compound & symmetry & system & theory & remark & ΔEf [eV/atom] \\
\hline
Ra1 Se1 Sr1 Te1 & R3m & - & PET-MAD-S 1.6 (machine-learned potential) & - & -2.11 \\
Ag1 F6 K2 Rh1 & Fm-3m & - & r²SCAN & - & -2.24 \\
RbTaO3 & Pm-3m & - & r²SCAN & - & -2.83 \\
YMnF7 & P21/c & - & r²SCAN+U & - & -3.41 \\
Bi1 Ga1 Mg14 & Amm2 & - & r²SCAN & - & -0.01 \\
Ac3 Te8 Tl4 Y1 & R-3m & - & r²SCAN+rVV10 & - & -1.29 \\
C3H7N5O6 & P-1 & - & r²SCAN+rVV10 & - & -0.55 \\
La2Ir4ZnSb3 & P-4m2 & - & r²SCAN & - & -0.74 \\
Hf3ZrRh2 & P4mm & - & r²SCAN & - & -0.63 \\
TlBeBr3 & C2/m & - & r²SCAN+rVV10 & - & -1.09 \\
Pd2 Ta5 Zn4 Zr1 & I4/mmm & - & PET-MAD-S 1.6 (machine-learned potential) & - & -0.01 \\
Sr1 Zn3 & R-3m & - & HSE06 & doubtful: it includes the strain energy of another functional's geometry & -0.18 \\
Dy1 Ga1 & Cmcm & - & r²SCAN & - & -0.75 \\
SrRhSn & C2/m & - & r²SCAN & - & -0.67 \\
Cr1 Ir1 Ni3 & P2_1/m & - & r²SCAN & - & 0.01 \\
Bi1 C2 In1 Nb4 & P-6m2 & - & r²SCAN & - & -0.38 \\
Cu1 Hf2 Pd1 Ti2 & Cmm2 & 2 + 2 superlattice & MACE-MPA-0 (machine-learned potential) & - & -0.28 \\
F7 Pu1 Zr1 & P2_1 & - & r²SCAN & - & -4.06 \\
ordered Hg1.5Cd1.5PCl3 & P-3m1 & - & r²SCAN+rVV10 & - & -0.90 \\
Ge8 Pb1 Si3 & P3m1 & - & r²SCAN & - & 0.12 \\
Ag3 Hf1 Te4 & P-43m & - & r²SCAN+rVV10 & - & -0.32 \\
Al3 Co2 Pd1 Zr3 & P-62m & - & LDA & doubtful: it includes the strain energy of another functional's geometry & -0.68 \\
Cs1 Ho1 Te3 Zn1 & Cmcm & - & r²SCAN+rVV10 & - & -1.30 \\
Al1 Br3 La2 Y1 & P4/mmm & - & vdW-DF2 & - & -1.33 \\